When the (101) surface of tetragonal intermetallic MgHf4Zr5 [No. 123] (9.3 Å film) is calculated with DFT (PBEsol), the surface formation energy is 1.8 J/m².
When orthorhombic La3FeO6 (lanthanum iron oxide) [No. 36] is calculated with r2SCAN+U, the Pugh's ratio B/G is 2.62, the longitudinal sound velocity v_L is 5.59 km s⁻¹, the transverse sound velocity is 2.81 km s⁻¹, the v_m is 3.15 km s⁻¹, the characteristic Debye temperature Θ is 373 K and the minimum lattice thermal conductivity κ_min is 0.99 W m⁻¹ K⁻¹.